Compound	Symmetry	Functional	Result
Al1 Mo6 Sn1	#200	DFT (r2SCAN)	DOS at the Fermi level 0.55 per eV per atom
Ga2 Sc1 Sr1	#123	DFT (r2SCAN)	volume per atom 23 A^3/atom